| Crystal | Space group | Theory | Result |
|---|---|---|---|
| NbPtS$_2$Se$_2$ | Imm2, #44 | PBEsol | cell volume V (24 atoms) 486.5 Å³; volume per atom 20.27 Å³ |
| In$_2$Ge$_2$O$_7$ | Fd$\bar{3}$m, #227 | r2SCAN | unit cell volume 923.1 Å³; number of formula units Z 8; volume per atom 10.49 Å³ |
| Sb2O5 | Cmcm | rev-vdW-DF2 | unit cell volume (28 atoms) 413.3 Å³; volume per atom 14.76 Å³ |
| Mg$_2$BeZnTe$_4$ | R3m, #160 | PBE | volume of the unit cell (hexagonal axes) 723.6 Å³; number of atoms in the cell 24 |
| CdSnZn$_2$Te$_4$ | C2/m, #12 | MACE-MPA-0 (machine-learned potential) | volume of the conventional unit cell (Z = 2) 434.1 Å³ |
| TiTe$_2$ | R$\bar{3}$m, #166 | rVV10 | unit cell volume (hexagonal axes) 259.0 Å³; number of atoms in the cell 9; volume per atom 28.78 Å³ |
| La$_3$Pd$_2$O$_7$ | I4/mmm, #139 | r2SCAN+rVV10 | volume of the unit cell 327.9 Å³; number of formula units Z 2 |
| Hg2GeTe4 | I-4 | r2SCAN | unit cell volume 470.3 Å³; number of atoms in the cell 14 |